Computed values

TlHg2UF6 (Fm-3m, cubic)
functional: r2SCAN+U
magnetisation: 0.049 T

RbUTeSe (R3m, rhombohedral)
functional: r2SCAN+rVV10
magnetisation: 0.25 T

K3GdNb2O8 (P-3m1, trigonal)
functional: r2SCAN
magnetisation: 0.33 T

ZrNi9In2 (R-3m)
functional: r2SCAN
magnetisation: 0.19 T
spin polarisation at Fermi level: -46 %

TaFeCoNi (Pmmm, orthorhombic)
functional: r2SCAN
magnetisation: 0.45 T
spin polarisation at Fermi level: -90 %

KPbPu2Br8 (P2/m, monoclinic)
functional: r2SCAN+rVV10
magnetisation: 0.29 T
spin polarisation at Fermi level: 100 %

Ba2ZrIrO6 (Fm-3m)
functional: r2SCAN
magnetisation: 0.084 T
spin polarisation at Fermi level: -100 %

LaCePt2Sb2 (P3m1)
functional: r2SCAN+rVV10
magnetisation: 0.082 T
spin polarisation at Fermi level: 29 %

Yb2FeSbO7 (Imma, orthorhombic)
functional: r2SCAN+U
magnetisation: 0.18 T

Ra2SrPaO6 (C2/m, monoclinic)
functional: r2SCAN
magnetisation: 0.063 T
spin polarisation at Fermi level: -100 %

NiSb2F8·6H2O (P2_1/c, monoclinic)
functional: r2SCAN+U+rVV10
magnetisation: 0.082 T

Np2BrF6 (C2/m)
functional: r2SCAN+U
magnetisation: 0.56 T